Calculated properties

When ScHoS2 (space group R-3m) is calculated with PBE, the cell volume (hexagonal axes) is 230.6 Å³, the number of atoms in the cell is 12 and the volume per atom is 19.22 Å³.
When Ag2BrI (space group R3m) is calculated with PBEsol, the conventional cell volume (hexagonal axes) is 374.5 Å³ and the number of formula units Z is 3.
We ran r2SCAN on ScH3 (space group Fm-3m) and found that its unit cell volume (Z = 4) is 107.0 Å³.
When Li2HfS3 (space group P-3m1) is calculated with r2SCAN+rVV10, the volume of the unit cell (Z = 1) is 117.8 Å³ and the volume per atom is 19.63 Å³.
We ran SCAN on AlMg (space group P-6m2) and found that its unit cell volume is 38.43 Å³ and its number of formula units Z is 1.
When vacancy-ordered double perovskite cesium chlorostannate (space group Fm-3m) is calculated with LAK, the unit cell volume (Z = 4) is 1116 Å³.
We ran r2SCAN on monoclinic aluminum orthoniobate and found that its cell volume V (24 atoms) is 282.1 Å³.
When MgLaSi3 (space group Cmcm) is calculated with r2SCAN, the cell volume V (20 atoms) is 412.0 Å³ and the volume per atom is 20.60 Å³.